DFT results

Y3MnAu5 (R-3) / r²SCAN / elastic constant (C11): 140 GPa / elastic constant (C12): 79.1 GPa / elastic constant (C13): 77.9 GPa / elastic constant (C33): 145 GPa / elastic constant (C44): 25.1 GPa / elastic constant (C14): -1.6 GPa